First-principles data

At the PBE0 level, F_O-P_Si in tetragonal hafnium(IV) silicate (HfSiO4) in I41/amd (remark: the host may rearrange around F_O(-1)) shows an association energy ((F_O–P_Si)^{0} from F_O^{-} + P_Si^{+}, energy cost of separating the pair) of 2.08 eV.